Within r2SCAN+rVV10, LaCuMgTe3 (#63) is found to have a net magnetic moment μ of 0.00 μ_B/atom.
silicon (Si) (#178) was studied in r2SCAN, where its E_f equals 0.07 eV per atom.
In experiments on RbMnBr3 (P63/mmc), the density is 4 g/cm³ (CsNiCl3 type, X-ray diffraction). rubidium manganese bromide (RbMnBr3) (#194) was studied in r2SCAN+U, where its density ρ equals 3.93 g/cm³ and its energy relative to the most stable decomposition products equals -14 meV/atom.
Within r2SCAN, Li7Ba2Au (R3m) is found to have a net magnetic moment μ of 0.00 μ_B/atom.